DFT results

Hf2ZnN (R-3m) by DFT (r2SCAN) → B<sub>0</sub> 154 GPa
CaRhGa3 (I4mm) by DFT (r2SCAN) → B<sub>0</sub> 79 GPa